CdHgS2 (space group P3m1, #156) was studied in Stillinger-Weber (force field), where its unit cell volume equals 199.9 Å³ and its number of formula units Z equals 2.